First-principles data

WFeO3F2 [Cmcm] by r²SCAN -> magnetic moment 0.00 μB/formula unit
KNa2Bi3 [Pmmm] by r2SCAN+rVV10 -> net magnetisation per formula unit 0.00 μ_B
LaMoGa [P4/nmm] by r²SCAN -> total spin moment 0.00 μB/formula unit
Ni4PtPdFe2 [Pmm2] by optB88-vdW (remark: another spin order may be lower) -> magnetic moment 9.21 μB per formula unit
MgCs2Br4 [Pnma] by r²SCAN -> total spin moment per formula unit 0.00 μB
BeCd3O4 [Pmn21] by r²SCAN -> net magnetic moment 0.00 μB/formula unit
C18H20CuN6O8 [P-1] by r2SCAN+rVV10 -> net moment per formula unit 1.00 μB
Zn3CuSc6 [P21/m] by r²SCAN -> magnetic moment 0.00 μB/formula unit